| crystal | symmetry | case | method | remark | result |
|---|---|---|---|---|---|
| Tl2RhF6 | #225 | -2% uniaxial strain along [110] | r2SCAN | - | calculated density 6.712 g cm⁻³; mean NN distance 2.147 Å; shortest bond length from Rh to its first coordination sphere 1.902 Å; maximum distance from Rh to its first-shell neighbors 1.957 Å; average transverse strain 2.080 % |
| amorphous Ca-doped SiO2 (18 cation % Ca) | - | - | r2SCAN+rVV10 | a learned potential made the glass | mass density (ρ) 2.428 g cm⁻³; tensile modulus 69.225 GPa; average cation coordination number 4.292; average bond length d_avg 1.792 Å; formation energy E_f -3.042 eV/atom |
| NaHf3N4 | #194 | - | r2SCAN | - | calculated density 10.32 g cm⁻³; formation energy with respect to competing phases 33 meV/atom; energy of cohesion 6.61 eV/atom; electronic DOS g(EF) 0.15 per eV per atom |
| Fe6Ge2B | #189 | - | r2SCAN | - | calculated density 7.97 g cm⁻³; formation energy with respect to competing phases 22 meV/atom; energy of cohesion 4.76 eV/atom; electronic DOS g(EF) 0.51 per eV per atom |
| a-Si-Al-Mg-O (cation ratio Si:Al:Mg = 63:29:8) | - | - | a learned potential | - | mass density (ρ) 2.393 g cm⁻³; atomic number density ρ0 71.591 atoms/nm³; average cation coordination number 4.114 |
| Tm7S9 | #148 | - | r2SCAN | - | calculated density 6.80 g cm⁻³; formation energy with respect to competing phases 28 meV/atom; electronic DOS g(EF) 0.25 per eV per atom |
| ScSbSe2 | #11 | - | r2SCAN+rVV10 | - | calculated density 4.83 g cm⁻³; formation energy with respect to competing phases 58 meV/atom; energy of cohesion 4.34 eV/atom |
| DyHg | #221 | - | r2SCAN | - | calculated density 12.00 g cm⁻³; formation energy with respect to competing phases -47 meV/atom; electronic DOS g(EF) 0.69 per eV per atom |